Simulation summary

Q: What does HSE12s give for Zr₃N [P6₃22, #182]?
A: The unit-cell volume (Z = 2) is 144.9 Å³.

Q: What does r2SCAN give for MnGe [P6/mmm, #191]?
A: The unit cell volume is 91.18 Å³ and the number of formula units Z is 3.

Task: estimate the HISS result for Na₂MoO₂Te₂ [C2/c, #15].
Answer: volume of the unit cell (Z = 4) 784.8 Å³ and volume per atom 28.03 Å³

Task: estimate the vdW-DF2 result for CsCl-type YAu.
Answer: unit cell volume (2 atoms) 50.32 Å³ and volume per atom 25.16 Å³

Task: estimate the MACE-MPA-0 (machine-learned potential) result for CaGa2GeO6 [R-3].
Answer: cell volume V (hexagonal axes) 373.6 Å³ and number of formula units Z 3

Task: estimate the r2SCAN result for Lu(BF₄)F₂ [P2₁/m, #11].
Answer: unit cell volume (Z = 2) 219.4 Å³

Task: estimate the PET-MAD-S 1.6 (machine-learned potential) result for InOF [R-3m, #166].
Answer: volume of the unit cell (hexagonal axes) 213.1 Å³, number of atoms in the cell 18 and volume per atom 11.84 Å³

Q: What does r2SCAN give for In₂GaAl₂AsSb₄ [C2, #5]?
A: The cell volume (40 atoms) is 1204 Å³.

Task: estimate the PBEsol result for Ta [Im-3m, #229].
Answer: volume of the unit cell 35.43 Å³ and number of atoms in the cell 2

Task: estimate the r2SCAN+SOC result for Sc₄Pt₃ [R-3m, #166].
Answer: cell volume V (hexagonal axes, Z = 3) 407.8 Å³ and volume per atom 19.42 Å³

Q: What does PET-MAD-S 1.6 (machine-learned potential) give for LiNiO₂ [I4₁/amd, #141]?
A: The conventional cell volume is 127.8 Å³ and the number of atoms in the cell is 16.

Q: What does r2SCAN give for K₂Ti₄O₉ [C2/m, #12]?
A: The unit cell volume (Z = 4) is 797.4 Å³.

Task: estimate the BLYP result for LuNiC₂ [Amm2, #38].
Answer: volume of the conventional unit cell 97.20 Å³ and number of atoms in the cell 8

Task: estimate the PBEsol result for KRbAl₂As₂O [P-1, #2].
Answer: conventional cell volume 322.3 Å³ and number of atoms in the cell 14

Task: estimate the PBEsol result for Cu₂S₃ [Fdd2, #43].
Answer: cell volume 697.3 Å³ and number of formula units Z 8

Task: estimate the r2SCAN+rVV10 result for BaTeSe₃ [Pnma, #62].
Answer: cell volume 624.8 Å³ and number of atoms in the cell 20

Q: What does r2SCAN+rVV10 give for La₄IrBr₅ [C2/m, #12]?
A: The volume of the unit cell is 677.8 Å³ and the number of atoms in the cell is 20.

Q: What does r2SCAN+U give for KCu₂FeV₂O₉ [Cmcm, #63]?
A: The unit cell volume (Z = 4) is 902.4 Å³.

Task: estimate the r2SCAN result for Ba₄GeTe₂ [Cc, #9].
Answer: cell volume V 1124 Å³ and number of atoms in the cell 28

Q: What does BEEF-vdW give for Hf3CN2 [Immm]?
A: The unit cell volume is 143.9 Å³ and the number of atoms in the cell is 12.

Q: What does r2SCAN+SOC give for SrYIr4 [F-43m]?
A: The unit cell volume is 444.3 Å³ and the number of atoms in the cell is 24.

Task: estimate the PBEsol result for Sr₂ZrNbO₆ [P4/mmm, #123].
Answer: cell volume (Z = 1) 135.3 Å³

Task: estimate the r2SCAN result for NaLuTi₂O₆ [Pmn2₁, #31].
Answer: unit cell volume 215.4 Å³ and number of formula units Z 2

Q: What does vdW-DF2 give for Ca₂Zn₃CdSe₂Te₄ [C2, #5]?
A: The cell volume is 845.1 Å³ and the number of formula units Z is 2.

Task: estimate the r2SCAN result for NaN3 [R-3m].
Answer: cell volume V (hexagonal axes) 170.2 Å³, number of atoms in the cell 12 and volume per atom 14.18 Å³

Task: estimate the SevenNet-l3i5 (machine-learned potential) result for In₃AlSb₂As₂ [C2, #5].
Answer: volume of the conventional unit cell (16 atoms) 499.3 Å³

Task: estimate the r2SCAN+rVV10 result for CuIrRu₈Ni₆ [C2/m, #12].
Answer: unit cell volume (Z = 2) 395.9 Å³

Q: What does SevenNet-0+D3(BJ) (machine-learned potential) give for Hf₂S₄Br₃Cl [P1, #1]?
A: The volume of the unit cell is 242.8 Å³ and the number of formula units Z is 1.

Q: What does LAK give for MgLa₂O₄ [I4/mmm, #139]?
A: The conventional cell volume (Z = 2) is 194.2 Å³ and the volume per atom is 13.87 Å³.

Q: What does r2SCAN give for Y₂Pt₂Si [C2/c, #15]?
A: The unit cell volume (Z = 4) is 399.6 Å³.

Q: What does PBEsol give for GaAlPSb [Pmm2, #25]?
A: The unit cell volume is 97.11 Å³ and the number of atoms in the cell is 4.

Task: estimate the WC result for W [Im-3m, #229].
Answer: cell volume V 31.57 Å³ and number of atoms in the cell 2